{"formula": "orthorhombic FeCoSi", "sg": "Pnma", "xc": "r2SCAN+DMFT at 600 K with a fixed double counting", "daylight transmittance of a metal's 10 nm film by DMFT [%]": 29, "paramagnet's gap in DMFT's optics [eV]": 0.0, "weight of the conductivity under 0.5 eV by DMFT, as a share of the bands' [%]": 97, "absorption coefficient at 5000 nm by DMFT [per μm]": 26.0, "reflectance at 5000 nm by DMFT [%]": 83, "solar absorptance of a flat surface by DMFT [%]": 44.2}
{"formula": "cubic Fe₉Co₇", "sg": "Pm-3m", "xc": "r2SCAN+DMFT at 600 K with a fixed double counting", "daylight transmittance of a metal's 10 nm film by DMFT [%]": 19, "paramagnet's gap in DMFT's optics [eV]": 0.0, "weight of the conductivity under 0.5 eV by DMFT, as a share of the bands' [%]": 55, "absorption coefficient at 5000 nm by DMFT [per μm]": 35.3, "reflectance at 5000 nm by DMFT [%]": 87, "solar absorptance of a flat surface by DMFT [%]": 28.3}